At the LAK level, yttrium iron garnet (Y3Fe5O12) shows a spin moment per Fe atom of 3.94 Bohr magnetons. Experimentally, it has an ordered moment of 3.75 μB (garnet, for Fe, octahedral (a) site, polarized neutron diffraction).
At the RPBE level, tetragonal iron monotelluride shows a spin moment per Fe atom of 2.61 Bohr magnetons. Experimentally, it has an ordered moment of 2 μB (for Fe, approximate value, slight excess Fe, neutron diffraction).